First-principles data

Formula & Symmetry & Functional & Remark & Result \\
\hline
wurtzite-stannite Ag₂HgSnSe₄ & - & MACE-MPA-0 (machine-learned potential) & - & unit cell volume 468.1 Å³; number of formula units Z 2 \\
Zr₄RhCu & I422, no. 97 & r2SCAN & - & unit cell volume (12 atoms) 231.7 Å³ \\
NaBiTi₂O₆ & C2/m, no. 12 & r2SCAN & - & unit cell volume 305.2 Å³; number of atoms in the cell 20 \\
MgNiPdIn & F-43m & r2SCAN & - & unit cell volume (16 atoms) 248.8 Å³ \\
CsBH₄ & F-43m, no. 216 & r2SCAN & - & unit cell volume 395.0 Å³; number of formula units Z 4; volume per atom 16.46 Å³ \\
beta-cristobalite SiO₂ & I-42d, no. 122 & non-SCC DFTB (tight binding) & - & unit cell volume (12 atoms) 169.0 Å³ \\
CsRb₃Cl₄ & Pm-3m, no. 221 & PBEsol & - & unit cell volume 294.4 Å³; number of formula units Z 1 \\
B2 MnZn & Pm-3m, no. 221 & r2SCAN & - & unit cell volume 28.26 Å³; number of atoms in the cell 2; volume per atom 14.13 Å³ \\
Zn2STe & P3m1 & optB88-vdW & - & unit cell volume 200.0 Å³; number of atoms in the cell 8 \\
L12 ScAl₃ & - & vdW-DF3-opt2 & - & unit cell volume 68.20 Å³; number of formula units Z 1 \\
K₂CoF₆ & Fm-3m, no. 225 & r2SCAN+U & - & unit cell volume 524.2 Å³; number of formula units Z 4 \\
Sc₆Ru₄FeCo & P4/mmm, no. 123 & r2SCAN & doubtful & unit cell volume 196.3 Å³; number of formula units Z 1; volume per atom 16.36 Å³ \\
MgSc3In & Cmcm & PBEsol & - & unit cell volume (20 atoms) 446.2 Å³ \\
monoclinic HfO₂ & - & PET-OMat-S+D3(BJ) (machine-learned potential) & - & unit cell volume 137.8 Å³; number of formula units Z 4 \\
W₃MoB₄Se₁₁S & P-3m1, no. 164 & r2SCAN+rVV10 & - & unit cell volume 756.4 Å³; number of formula units Z 2 \\
thiospinel FeIn₂S₄ & - & PBE & - & unit cell volume (56 atoms) 1213 Å³; volume per atom 21.66 Å³ \\